{"compound": "holmium nickel silicide Ho2NiSi", "space_group": "Amm2", "method": "DFT-r2SCAN", "remark": "4f moments left out", "net moment per formula unit [μB]": 0.00}
{"compound": "lithium germanide LiGe", "space_group": "P2/m", "method": "DFT-r2SCAN", "M_tot [μB per formula unit]": 0.00}
{"compound": "tin fluoride SnF2", "space_group": "P41212", "method": "DFT-HSE06", "net moment per formula unit [μB]": 0.00}
{"compound": "X1-Gd2SiO5", "method": "DFT-r2SCAN", "remark": "the magnetic order is undecided", "total spin moment [μB per formula unit]": 0.00}
{"compound": "Co-Pd-Pt compound Co4PdPt3", "space_group": "I4/mmm", "method": "DFT-HSE06", "remark": "doubtful: it relaxed to a cell whose proportions differ from the given one's by over 8%; another spin order may be lower", "net magnetic moment [μB/formula unit]": 10.60}
{"compound": "PbFe2Cl6", "space_group": "P-31m", "method": "DFT-r2SCAN", "remark": "another spin order may be lower", "total magnetic moment [μB/formula unit]": 8.00}
{"compound": "Mn-Fe-Ni-Ir compound Mn2Fe2NiIr3", "space_group": "P4mm", "method": "DFT-r2SCAN", "magnetic moment [μB/formula unit]": 0.29}
{"compound": "titanium vanadium silicide TiVSi4", "space_group": "F222", "method": "DFT-r2SCAN", "M_tot [μB per formula unit]": 0.00}
{"compound": "Mn-Cr-Pt compound MnCr3Pt12", "space_group": "Im-3m", "method": "DFT-PBEsol", "remark": "another spin order may be lower", "net magnetisation per formula unit [μB]": 12.07}
{"compound": "Sr2OsSbO6", "space_group": "P21/c", "method": "DFT-r2SCAN", "magnetic moment [μB/formula unit]": 0.00}
{"compound": "Zr-Mn-Sn compound ZrMn6Sn6", "space_group": "P6/mmm", "method": "DFT-PBEsol", "remark": "other calculations of this phase find no net moment", "net moment per formula unit [μB]": 12.76}
{"compound": "calcium-intercalated graphite (CaC6)", "method": "r2SCAN+rVV10", "magnetic moment per formula unit [μB]": 0.00}
{"compound": "silver mercury tin telluride Ag2HgSnTe4", "space_group": "I-42m", "method": "DFT-r2SCAN", "net moment [μB/formula unit]": 0.00}
{"compound": "Nb-Mn-Co compound NbMn4Co", "space_group": "F-43m", "method": "DFT-PBEsol", "net magnetic moment [μB per formula unit]": 0.24}
{"compound": "Mn-Fe-Al compound Mn2Fe5Al", "space_group": "I4/mmm", "method": "HSE12", "remark": "doubtful: it relaxed to a cell whose proportions differ from the given one's by over 8%", "magnetic moment per formula unit [μB]": 23.1}
{"compound": "AgAsSe3", "space_group": "Pbca", "method": "r2SCAN+rVV10", "total spin moment [μB per formula unit]": 0.00}